Calculated properties

Zn2SSe [Amm2, No. 38] was studied in DFT (LDA), where its volume of the unit cell equals 151.1 Å³ and its number of formula units Z equals 2.

VAgRb2Se4 [Fddd, No. 70] was studied in r²SCAN+rVV10, where its volume of the unit cell (Z = 8) equals 1937 Å³ and its volume per atom equals 30.27 Å³.

Kr [Fm-3m, No. 225] was studied in PET-OMat-S+D3(BJ) (machine-learned potential), where its volume of the unit cell (4 atoms) equals 207.8 Å³.

ordered Hf0.5Ti0.5C [P4/mmm, No. 123] was studied in DFT-PBE, where its volume of the unit cell equals 45.34 Å³ and its number of atoms in the cell equals 4.